{"formula": "BaPb14Ti16SnO48", "sg": "Pmm2", "xc": "a switching path (energies and Berry phases in r²SCAN)", "intrinsic coercive field [MV/cm]": 5.2}